Crystal  Space group  Case  Functional  Remark  Result
Fe₂CoPd₃  P2/m, no. 10  -  PET-OMat-S (machine-learned potential)  without LO-TO splitting  ω_max(Γ) 238 cm^-1
NdIrGe₂  Immm, no. 71  -  r2SCAN  -  elastic constant C44 71.5 GPa; elastic constant C55 46.0 GPa; elastic constant C66 68.0 GPa
BaSrGa4  P6/mmm  -  r2SCAN  -  imaginary dielectric function ε2 (interband only) at 3 eV 15; imaginary dielectric function ε2 (interband only) at 5 eV 7.3
rutile tin(IV) oxide  P4₂/mnm, no. 136  interstitial Na atom  r²SCAN with HSE06 band edges  -  Ec − ε(+1/0) 0.02 eV
Sm₂GeB₂O₈  Pbcn, no. 60  -  r2SCAN  -  average Bader charge of Sm 2.28 e; average Bader charge of Ge 2.47 e; average Bader charge of B 2.42 e; average Bader charge of O -1.48 e
gallium(III) antimonide  -  diffusion of interstitial N, -1 charge state  HSE06  r2SCAN's barrier changed by -0.35 eV from the smaller supercell to the larger, so it may not be converged in the cell's size; The final single points moved r2SCAN's barrier by +0.31 eV, so it depends on the k-points, or on which electronic state a run finds  3D migration barrier 1.27 eV
Y₄Pd₃Zn  Pmm2, no. 25  -  r2SCAN  -  C_abs/V of a small sphere in water (400–700 nm) 26 μm²/μm³; C_abs/V of a small sphere in water (700–1350 nm) 6.1 μm²/μm³
Ca3Sm2UP6  C2/m  -  r2SCAN  4f levels left out  energy above hull (E_hull) 34 meV/atom; calculated density 4.84 g/cm3
LaPdSi  P63/mmc  (11-20) surface, 6.3 Å film  PBEsol  -  mean density of states in a window of roughly ±0.2 eV centred on EF 1.076 states/eV per atom
Y5Si3H  P63/mcm  -  r2SCAN  -  perceptual lightness L* 72; a* value -1; color parameter b* -3; CIELAB chroma C* 3
Tl₂BaSe₂  R-3m, no. 166  -  HSE06+D3  -  theoretical electronic band gap 1.94 eV
Ni2B  I4/mcm  -  r2SCAN  -  energy released in the reaction with solid sulfur 0.68 eV per S atom; first-step mass gain due to S uptake 75.0 %
MgGaVO₄  Imma, no. 74  -  HSE06  -  max abs(m) in V atomic spheres 1.51 μ_B
NbV₂Si(112)  P4₂/mmc, no. 131  -  r2SCAN  -  vacuum work function 3.79 eV
Hf3MnPt12  P4/mmm  -  r2SCAN  -  total magnetic moment per atom 0.30 μ_B/atom
In₂WO₆  I-42m, no. 121  -  PBEsol  -  reciprocal of the direction-averaged inverse hole effective mass 1.567 m₀; Hill shear modulus 46.79 GPa; Young's modulus E in the Hill approximation 127.0 GPa; elastic constant C11 180.5 GPa; elastic constant C12 141.9 GPa
CoCr(BO₃)₂  R-3, no. 148  at a temperature of 600 K  r²SCAN+U  -  ω at 50% κph accumulation 147 cm^-1; ω at 90% κph accumulation 314 cm^-1
Hf4CS5  C2/m  -  r2SCAN  -  spectral width of the indefinite-permittivity range 0.53 eV; avg. Im ε_inter for λ from 800 to 2500 nm 1.4
Ni₂PdPt₂  C2/m, no. 12  -  r2SCAN  -  magnitude of the Ni spin magnetic moment with spin-orbit coupling 0.97 μ_B; magnitude of the Pd spin magnetic moment with spin-orbit coupling 0.28 μ_B; magnitude of the Pt spin magnetic moment with spin-orbit coupling 0.36 μ_B; spin contribution to the total magnetic moment with SOC 2.75 μB per formula unit
MgZnCdBeSe₄  I-4, no. 82  -  PBEsol  -  static εr 9.3
InHS  P-1, no. 2  neutral vacant H site, supercell size: 24 atoms  TASK  doubtful: differences from other cells or methods may come from unequal k-meshes, smearings or other settings  highest spin magnetic moment among all atomic sites 0.398 μ_B
La₄RuPd₂  C2/m, no. 12  -  r2SCAN  -  elastic constant C11 59.0 GPa; elastic constant C12 46.1 GPa; elastic constant C13 38.2 GPa; elastic constant C22 81.0 GPa; elastic constant C23 32.9 GPa; elastic constant C33 84.3 GPa
ZrCrP  Pnma, no. 62  -  r2SCAN  -  principal component of the electric field gradient at the zirconium site 2.40 ×10²¹ V/m²; (Vxx − Vyy)/Vzz at the Zr site 0.88; magnitude of the Zr quadrupole coupling constant 10.2 MHz; frequency of the uppermost Zr NQR line 2.76 MHz; principal component of the electric field gradient at the chromium site 1.39 ×10²¹ V/m²; (Vxx − Vyy)/Vzz at the Cr site 0.96
MnCr₂RuO₈  Cmmm, no. 65  -  r²SCAN+U  -  shear modulus μ 112 GPa; Young's modulus 288 GPa; Poisson's ratio ν 0.29; calculated density 5.49 g/cm3; bulk modulus 227 GPa; universal anisotropic index 2.2